First-principles data

Within r²SCAN, tetragonal Mn$_2$FeSi [I4/mmm] is found to have an energy above hull (E$_{hull}$) of 47 meV per atom, a cohesive energy of 4.18 eV/atom, a total DOS at the Fermi energy of 0.43 per eV per atom, a bare Sommerfeld coefficient of 4.04 mJ/(mol K²) and a ρ$_{calc}$ of 6.63 g/cm^3.
orthorhombic Li$_2$FeSiO$_4$ [Pmn2$_1$] was studied in r2SCAN+U, where its S$_{vib}$ at 50 K equals 4.8 J/(mol K), its S$_{vib}$ at 100 K equals 23.2 J/(mol K), its S$_{vib}$ at 200 K equals 71.2 J/(mol K), its S$_{vib}$ at 298 K equals 118.4 J/(mol K), its S$_{vib}$ at 600 K equals 229.6 J/(mol K) and its S$_{vib}$ at 1000 K equals 324.8 J/(mol K).
Within r²SCAN, orthorhombic NiZn$_2$ [Pnma] is found to have an energy above hull (E$_{hull}$) of 27 meV per atom, a cohesive energy of 2.73 eV/atom, a total DOS at the Fermi energy of 0.29 per eV per atom, a bare Sommerfeld coefficient of 2.04 mJ/(mol K²) and a ρ$_{calc}$ of 8.55 g/cm^3.
Within r²SCAN, orthorhombic Sc$_3$InO [Cmcm] is found to have an energy above hull (E$_{hull}$) of 71 meV per atom, a cohesive energy of 5.01 eV/atom, a total DOS at the Fermi energy of 0.38 per eV per atom, a bare Sommerfeld coefficient of 4.55 mJ/(mol K²) and a ρ$_{calc}$ of 4.71 g/cm^3.